AlTi7N8 (aluminum titanium nitride) (Fm-3m, #225) by r²SCAN => energy above hull 72 meV/atom, cohesive energy 6.50 eV/atom, states at Fermi level 0.42 per eV per atom, unenhanced Sommerfeld coefficient 15.7 mJ/(mol K²), density 5.26 g/cm³
Ba2FeSnO6 (barium iron tin oxide) (P4/mmm, #123) by r2SCAN+U => energy above hull 41 meV/atom, states at Fermi level 0.10 per eV per atom, unenhanced Sommerfeld coefficient 2.4 mJ/(mol K²), density 6.81 g/cm³, formation energy with spin-orbit coupling -2.336 eV/atom
Cu2PS4 (I-42m, #121) by r²SCAN => energy above hull 0.0 meV/atom, cohesive energy 3.61 eV/atom, states at Fermi level 0.69 per eV per atom, unenhanced Sommerfeld coefficient 11.34 mJ/(mol K²), density 3.49 g/cm³
BaGa4Sn12 intermetallic (Im-3, #204) by r²SCAN => energy above hull 120 meV/atom, cohesive energy 3.12 eV/atom, states at Fermi level 0.47 per eV per atom, unenhanced Sommerfeld coefficient 18.9 mJ/(mol K²), density 6.50 g/cm³, formation energy with spin-orbit coupling -0.028 eV/atom
Mg2Pd4Sn3 (C2/m) by r²SCAN => energy above hull 22 meV/atom, cohesive energy 3.88 eV/atom, states at Fermi level 0.34 per eV per atom, unenhanced Sommerfeld coefficient 7.29 mJ/(mol K²), density 8.33 g/cm³, formation energy with spin-orbit coupling -0.582 eV/atom
ScNb2Ni9 (P4/mmm) by r²SCAN => energy above hull 64 meV/atom, cohesive energy 5.15 eV/atom, states at Fermi level 1.10 per eV per atom, unenhanced Sommerfeld coefficient 31.1 mJ/(mol K²), density 8.62 g/cm³
Sr2Pt3In5 intermetallic (Cmc2_1, #36) by r²SCAN => energy above hull 35 meV/atom, cohesive energy 4.01 eV/atom, states at Fermi level 0.50 per eV per atom, unenhanced Sommerfeld coefficient 11.7 mJ/(mol K²), density 9.60 g/cm³, formation energy with spin-orbit coupling -0.729 eV/atom
LaRh6Si4 (lanthanum rhodium silicide) (P-6m2, #187) by r²SCAN => energy above hull 0.0 meV/atom, cohesive energy 6.05 eV/atom, states at Fermi level 0.31 per eV per atom, unenhanced Sommerfeld coefficient 8.1 mJ/(mol K²), density 8.89 g/cm³
Y2Rh2Zn intermetallic (C2/c, #15) by r²SCAN => energy above hull 31 meV/atom, cohesive energy 4.90 eV/atom, states at Fermi level 0.51 per eV per atom, unenhanced Sommerfeld coefficient 6.05 mJ/(mol K²), density 7.50 g/cm³
YRh3H6 (yttrium rhodium hydride) (R32, #155) by r²SCAN => energy above hull 16 meV/atom, cohesive energy 3.79 eV/atom, states at Fermi level 0.25 per eV per atom, unenhanced Sommerfeld coefficient 6.0 mJ/(mol K²), density 7.91 g/cm³
EuIr2Ga8 intermetallic (Pbam, #55) by r²SCAN => energy above hull 4 meV/atom, cohesive energy 4.07 eV/atom, states at Fermi level 0.20 per eV per atom, unenhanced Sommerfeld coefficient 5.2 mJ/(mol K²), density 9.50 g/cm³, formation energy with spin-orbit coupling -0.501 eV/atom
ScFe4Sn intermetallic (F-43m, #216) by r²SCAN => energy above hull 120 meV/atom, cohesive energy 4.44 eV/atom, states at Fermi level 1.24 per eV per atom, unenhanced Sommerfeld coefficient 17.52 mJ/(mol K²), density 7.18 g/cm³, formation energy with spin-orbit coupling -0.111 eV/atom